Calculated properties

CrCo2Ge [Fm-3m, No. 225] | SevenNet-l3i5 (machine-learned potential) | unit cell volume 188.8 Å³ | number of atoms in the cell 16